Computed values

crystal; symmetry; case; method; result
BaAu2SiTe3Se; P1; +0.8% axial strain in the [100] direction; hybrid DFT (HSE06); "d_max from Te to its first coordination shell 2.606 Å; mean lateral strain ε_lat -0.197 %"
Ta2Te3; C2/m; (001) biaxial strain, ε = -0.5%; r²SCAN+D3(BJ); "d_max from Te to its first coordination shell 2.887 Å; relative change in the (001) interplanar spacing 0.117 %"